Simulation summary

BaPtAl<sub>2</sub> [R-3m] by r2SCAN-L → conventional cell volume (hexagonal axes) 297.6 Å³, number of atoms in the cell 12
BaAg2Se2 [Pnma] by HSE06+D3 → volume of the unit cell 490.4 Å³, number of formula units Z 4
Pb<sub>7</sub>Ni<sub>8</sub>NbI<sub>8</sub>O<sub>48</sub> [P1] by DFT-HSE06 → volume of the unit cell (Z = 1) 959.0 Å³
MgCo<sub>2</sub>In<sub>5</sub> [P4<sub>2</sub>/m] by DFT-r2SCAN → volume of the conventional unit cell 321.8 Å³, number of formula units Z 2